Simulation summary

Task: estimate the DFT-r2SCAN result for Rb2HfMoN4 (I-4).
Answer: ΔE_hull 8 meV atom⁻¹, atomization energy per atom 5.01 eV atom⁻¹, density ρ 5.30 g/cc and ΔEf with SOC -0.933 eV atom⁻¹

Q: What does DFT-r2SCAN give for K₃PrP₂O₈ (P2₁/m, no. 11) (remark: 4f levels left out)?
A: The ΔE_hull is 0.0 meV atom⁻¹ and the density ρ is 3.68 g/cc.